First-principles data

Calculations on CsNiRuCl$_{6}$ (space group P312) with r2SCAN+U+rVV10 yield a largest spin magnetic moment in an atom-centered sphere of 1.67 μ_B.

With DFT (r2SCAN), we obtain for a BaCu$_{2}$In$_{5}$(101) slab (space group Immm) a work function of 3.4 eV.

With r2SCAN+rVV10, we obtain for KNa$_{2}$P (space group Pmmn) a shortest Na–P bond length of 2.91 Å and a shortest K–Na bond length of 3.43 Å.

With r2SCAN+rVV10 with HSE06 band edges, we obtain for a CuAl(11$\bar{2}$) contact to FeGa$_{3}$(101) (remark: this method failed a lab check: a barrier's change between two metals on one substrate) a Schottky barrier Φ$_{n}$ of 0.52 eV and a Schottky barrier Φ$_{p}$ of 0.40 eV.